First-principles data

Crystal; Space group; Method; Remark; Result
Hf₅Mn₄Ru; P4/mmm; HSE06 hybrid DFT; doubtful: it relaxed to a cell whose proportions differ from the given one's by over 8%; "cell volume 177.6 Å³; number of formula units Z 1; volume per atom 17.76 Å³"
CdSnHg₂Se₄; Pmmm; DFT (PBEsol); -; "cell volume 187.8 Å³; number of atoms in the cell 8"
Hf2InN; R-3m; r2SCAN meta-GGA; -; "cell volume (hexagonal axes) 200.0 Å³; number of formula units Z 3"
calcium zirconium oxide (CaZrO₃); R3c; PBEsol0; -; "cell volume (hexagonal axes, Z = 6) 386.6 Å³; volume per atom 12.89 Å³"
CuScSe2; I-42d; DFT (PBE); -; "cell volume 396.3 Å³; number of formula units Z 4"
A15 Nb₃Au; -; DFT (PBEsol); -; cell volume (8 atoms) 138.2 Å³
lead sesquioxide (Pb₂O₃); Cmcm; rev-vdW-DF2; -; cell volume (20 atoms) 309.1 Å³
TlPrS₂; R3̄m; r2SCAN+rVV10; -; cell volume (hexagonal axes, 12 atoms) 337.4 Å³
AuCu; Pm3̄m; r2SCAN meta-GGA; -; "cell volume (2 atoms) 29.00 Å³; volume per atom 14.50 Å³"
spinel MnFe2O4; Fd-3m; r2SCAN+U; -; "cell volume 621.0 Å³; number of atoms in the cell 56"
K₃GdBr₃Cl₃; P2₁; r2SCAN+rVV10; -; cell volume (20 atoms) 650.8 Å³
SrPtNi; Imma; HSE06 hybrid DFT; -; cell volume (Z = 4) 219.8 Å³